First-principles data

AlSbO3 [R-3] | r2SCAN+rVV10 | net magnetic moment per formula unit 0.00 μB
cesium copper manganese iodide Cs2CuMnI6 [I4/mmm] | r2SCAN+rVV10 | net magnetic moment per formula unit 4.0 μB
sodium cobalt oxide Na4CoO4 [P-1] | r2SCAN+U | net magnetic moment per formula unit 0.00 μB
cesium gallium fluoride CsGaF3 [P-3m1] | DFT (r2SCAN) | net magnetic moment per formula unit 0.00 μB
zirconium titanium nitride ZrTi2N4 [R-3m] | DFT (r2SCAN) | net magnetic moment per formula unit 0.00 μB
CdCl2-type cobaltous chloride | r2SCANh (remark: in its own antiferromagnetic order) | net magnetic moment per formula unit 0.00 μB
zirconium titanium chromium sulfide Zr2TiCrS8 [P-3m1] | hybrid DFT (HSE06) (remark: another spin order may be lower) | net magnetic moment per formula unit 2.14 μB
Rb2PuO2F4 [C2/m] | DFT (r2SCAN) | net magnetic moment per formula unit 2.00 μB
VTl2F4 [I4/mmm] | DFT (LDA) (remark: other calculations of this phase find no net moment) | net magnetic moment per formula unit 2.75 μB
pyrochlore LHO | r2SCAN0 | net magnetic moment per formula unit 0.00 μB
manganese tantalum oxide Mn3Ta2O8 [I4_1/a] | DFT-PBEsol (remark: in its own antiferromagnetic order) | net magnetic moment per formula unit 0.00 μB
Mg4CrSTe4 [I-4] | DFT (r2SCAN) (remark: another spin order may be lower) | net magnetic moment per formula unit 4.0 μB
ytterbium actinium sulfide YbAcS3 [Cmcm] | DFT (r2SCAN) | net magnetic moment per formula unit 0.00 μB
Po3Te2 [R-3m] | rev-vdW-DF2 | net magnetic moment per formula unit 0.00 μB
CrNiAs2 [Pnnm] | DFT (r2SCAN) | net magnetic moment per formula unit 0.00 μB
manganese selenophosphate [R-3] | r2SCAN+D3 (remark: D3 may have made this false; in its own antiferromagnetic order) | net magnetic moment per formula unit 0.00 μB